Within r²SCAN, tetragonal Sc3NiZn2 (space group #123) is found to have a B0 of 92 GPa.
Within r²SCAN, tetragonal NbVRu (space group #129) is found to have a B0 of 225 GPa.